Simulation summary

LDA predicts that NiAlP in F-43m has a lowest optical phonon at the zone centre (negative if imaginary) of 271.5 cm⁻¹. MACE-MPA-0 (machine-learned potential) predicts that orthorhombic Mg2PtO4 in Cmmm, #65 has a lowest optical phonon at the zone centre (negative if imaginary) of 127.1 cm⁻¹. PET-OMat-S (machine-learned potential) predicts that trigonal Ru3AgNi2 in P3m1, #156 has a lowest optical phonon at the zone centre (negative if imaginary) of 54.75 cm⁻¹. LDA gives monoclinic Sr2SnI6 in C2/m, #12 a lowest optical phonon at the zone centre (negative if imaginary) of 12.60 cm⁻¹. r²SCAN predicts that SrMgC2O6 in R-3 (-2% biaxial strain in the (0001) plane) has a lowest optical phonon at the zone centre (negative if imaginary) of 98.39 cm⁻¹, a mean electronic relative permittivity of 2.619, a long-wavelength refractive index (mean over directions) of 1.618 and a birefringence (extraordinary less ordinary index) of -0.154. GGA-PBEsol predicts that Rb2PdF6 in Fm-3m has a lowest optical phonon at the zone centre (negative if imaginary) of 56.44 cm⁻¹. r²SCAN predicts that tetragonal AgHg2GaTe4 in I-42m, #121 has a lowest optical phonon at the zone centre (negative if imaginary) of 22.21 cm⁻¹, a lattice thermal conductivity across the c axis at 300 K of 0.897 W/(m K) and a mean lattice thermal conductivity at 300 K with a single isotope of each element of 0.826 W/(m K). r²SCAN predicts that Cu2SiS2Te in Imm2 (at 8 GPa) has a lowest optical phonon at the zone centre (negative if imaginary) of 63.56 cm⁻¹.